Simulation summary

CaIn8Bi6 [R-3] was studied in r2SCAN+rVV10, where its average QTAIM charge of Ca equals 1.40 e, its average QTAIM charge of In equals 0.26 e and its average QTAIM charge of Bi equals -0.58 e.

YMg30MnO32 (yttrium magnesium manganese oxide) [P4/mmm] was studied in HSE06 hybrid DFT, where its maximum magnitude of the atomic-sphere moment μ(Mn) equals 3.66 μB.

Within r2SCAN+rVV10, Fm-3m ScB12(110) on Fm-3m Rb2SnCl6(110) (remark: this method failed a lab check: work of separation) is found to have a work of separation of 1.23 J m-2.

Within r2SCAN meta-GGA, the Cr-Pd-Pt compound Cr2Pd9Pt [P4/mmm] is found to have a Cr-3d N(E_F) per eV per Cr atom of 1.62, a Pd-4d N(E_F) per eV per Pd atom of 1.26 and a Pt-5d N(E_F) per eV per Pt atom of 1.58.

the Sr-Pd-Cu-Ga compound SrPd4Cu2Ga [R-3m] was studied in r2SCAN meta-GGA, where its reflectance at a wavelength of 450 nm equals 51 %, its reflectance at a wavelength of 550 nm equals 55 %, its reflectance at a wavelength of 633 nm equals 58 % and its reflectance at a wavelength of 650 nm equals 58 %.

Within r2SCAN meta-GGA, Zr4InGe7 (zirconium indium germanide) [I-4m2] is found to have an In-site V_zz of -7.08 ×10²¹ V/m², a η_Q(In) of 0.00, a modulus of the indium nuclear quadrupole coupling e²Qq/h of 132 MHz and a frequency of the uppermost In NQR line of 22.0 MHz.

amorphous As0.24S0.76 was studied in r2SCAN with HSE06's shift (remark: a learned potential made the glass; this method failed a lab check: Tauc gap, between like materials), where its computed Tauc band gap equals 2.224 eV.

Within MACE-MPA-0+D3(BJ) (machine-learned potential), ZnSeF [C2] (+2.4% biaxial strain in the (001) plane) is found to have a V/N of 20.8 Å^3/atom.

The (001) facet of K2UO4 (potassium uranium oxide) [I4/mmm] (19.8 Å film) was studied in HSEsol, where its computed smallest direct gap equals 4.102 eV.

Within r2SCAN+rVV10, CaEuBr4 (calcium europium bromide) [P2/m] is found to have an E_hull of 35 meV/atom, a cohesive energy (E_coh) of 4.04 eV/atom and a density of 4.20 g/cm³.

V10Ge3Si3 [Fmm2] (wavelength: 800, thickness: 10) was studied in DFT (PBEsol), where its b* (yellowness/blueness) equals 2, its C*_ab equals 2, its α_sol (flat surface) equals 41 %, its visible light transmission (VLT) at 10 nm film thickness equals 19 %, its width of the photon-energy interval showing hyperbolic behaviour equals 0.00 eV and its difference in reflectivity between polarization directions at a wavelength of 800 nm equals 0 points.

Rb2Zr(IO3)6 [R-3] was studied in r2SCAN meta-GGA, where its bulk/shear modulus ratio equals 1.24, its longitudinal sound velocity v_L equals 3.37 km/s, its shear-wave speed c_s equals 2.10 km/s, its Debye velocity equals 2.31 km/s, its Debye temperature equals 269 K and its minimum phonon thermal conductivity equals 0.64 W/m-K.